Compound, Symmetry, Method, Result
Mg8ZnIn5, I-4, r2SCAN, resistivity–mean free path product along the worst axis 17.0 ×10⁻¹⁶ Ω m²
intermetallic Ni2RhIr, "Pmm2, No. 25", r2SCAN, resistivity–mean free path product along the worst axis 9.51 ×10⁻¹⁶ Ω m²
intermetallic ThPtGa, "P-62m, No. 189", r2SCAN, resistivity–mean free path product along the worst axis 40.4 ×10⁻¹⁶ Ω m²
intermetallic ZrPd4Au7, "P-1, No. 2", r2SCAN, resistivity–mean free path product along the worst axis 20.8 ×10⁻¹⁶ Ω m²
W3Ru3Ir2, Pmmm, r2SCAN, resistivity–mean free path product along the worst axis 11.7 ×10⁻¹⁶ Ω m²
zirconium molybdenum silicide (ZrMoSi), "Pmmn, No. 59", r2SCAN, resistivity–mean free path product along the worst axis 31.6 ×10⁻¹⁶ Ω m²
Cm4NiRh3, "Pmm2, No. 25", r2SCAN, resistivity–mean free path product along the worst axis 28.1 ×10⁻¹⁶ Ω m²
intermetallic Ti2Ir2GaAl, "P-6m2, No. 187", r2SCAN, resistivity–mean free path product along the worst axis 16.5 ×10⁻¹⁶ Ω m²
scandium nickel germanide (Sc2Ni3Ge4), "Cmce, No. 64", r2SCAN, resistivity–mean free path product along the worst axis 17.9 ×10⁻¹⁶ Ω m²
CaLaZn4, Imm2, r2SCAN, resistivity–mean free path product along the worst axis 18.1 ×10⁻¹⁶ Ω m²
intermetallic ScCoAl2, "Pnma, No. 62", r2SCAN, resistivity–mean free path product along the worst axis 98.9 ×10⁻¹⁶ Ω m²
Mn2NPY, "Cmcm, No. 63", r2SCAN, resistivity–mean free path product along the worst axis 70.3 ×10⁻¹⁶ Ω m²
intermetallic La8Ir2Pt3, "C2/m, No. 12", r2SCAN, resistivity–mean free path product along the worst axis 31.2 ×10⁻¹⁶ Ω m²
ScHf5Ru4, P4/mmm, r2SCAN, resistivity–mean free path product along the worst axis 74.3 ×10⁻¹⁶ Ω m²
intermetallic NbPd9Au2, "P4/mmm, No. 123", r2SCAN, resistivity–mean free path product along the worst axis 15.3 ×10⁻¹⁶ Ω m²
intermetallic MnCo6In5, "Cmmm, No. 65", r2SCAN, resistivity–mean free path product along the worst axis 28.2 ×10⁻¹⁶ Ω m²
La2IrSi, P21/m, r2SCAN, resistivity–mean free path product along the worst axis 34.3 ×10⁻¹⁶ Ω m²
strontium palladium copper germanide (Sr2Pd4CuGe3), "P-4m2, No. 115", r2SCAN, resistivity–mean free path product along the worst axis 26.7 ×10⁻¹⁶ Ω m²
scandium titanium indium carbide (Sc2Ti4In3C3), "C2/c, No. 15", r2SCAN, resistivity–mean free path product along the worst axis 94.9 ×10⁻¹⁶ Ω m²
intermetallic Sc8CuGa2, "C2/m, No. 12", r2SCAN, resistivity–mean free path product along the worst axis 75.7 ×10⁻¹⁶ Ω m²
MnFeIr4Ga2, P4/mmm, r2SCAN, resistivity–mean free path product along the worst axis 26.8 ×10⁻¹⁶ Ω m²; spin polarization of the current 91 %
Y3MgCu2, P4/mmm, r2SCAN, resistivity–mean free path product along the worst axis 22.0 ×10⁻¹⁶ Ω m²
intermetallic Cu3Ag, "P-1, No. 2", r2SCAN, resistivity–mean free path product along the worst axis 8.66 ×10⁻¹⁶ Ω m²
intermetallic Ba2Ir2In, "Immm, No. 71", r2SCAN, resistivity–mean free path product along the worst axis 65.1 ×10⁻¹⁶ Ω m²